1. Si2H6Te in Pmn21: r2SCAN+D4 volume of the conventional unit cell 302.2 Å³, number of atoms in the cell 18
2. Au2AgSb in P4/mmm: r2SCAN meta-GGA cell volume V (4 atoms) 77.64 Å³
3. Ti2Ta3Au2 in I4/mmm: r2SCAN meta-GGA volume of the unit cell (14 atoms) 242.3 Å³, volume per atom 17.31 Å³
4. NaBS2 in R-3c: r2SCAN+rVV10 unit-cell volume (hexagonal axes) 1431 Å³, number of atoms in the cell 72
5. TiV3N in P4/mmm: r2SCAN meta-GGA unit cell volume 62.72 Å³, number of atoms in the cell 5
6. Cs3InSbAs in Ima2: r2SCAN+rVV10 cell volume V 1028 Å³, number of atoms in the cell 24
7. AgAlCOCl4 in P-1: HSE06+D3(BJ) cell volume V (Z = 2) 384.9 Å³, volume per atom 24.06 Å³
8. Mg2TeSO8 in P-4m2: r2SCAN meta-GGA cell volume V (Z = 1) 272.2 Å³
9. Ga3NAs2 in I-4m2: r2SCAN meta-GGA cell volume 221.0 Å³, number of formula units Z 2
10. rock salt HfN: DFT-LDA cell volume 88.95 Å³, number of atoms in the cell 8, volume per atom 11.12 Å³
11. Cs3SbS4 in I-43m: r2SCAN meta-GGA unit cell volume (16 atoms) 606.2 Å³
12. CrNb4S8 in R3m: r2SCAN+rVV10 unit cell volume (hexagonal axes) 700.0 Å³, number of atoms in the cell 39
13. BaZnO2 in P3121: DFT (PBE) unit cell volume 210.7 Å³, number of formula units Z 3
14. ordered PdBr0.4Cl1.6 in Cm: r2SCAN+rVV10 unit cell volume 698.7 Å³, number of atoms in the cell 30
15. 1T-TaS2 in P-3m1: r2SCAN+rVV10 cell volume 58.38 Å³, number of formula units Z 1, volume per atom 19.46 Å³
16. CdZnAsCl in P3m1: optB88-vdW volume of the unit cell (Z = 1) 109.0 Å³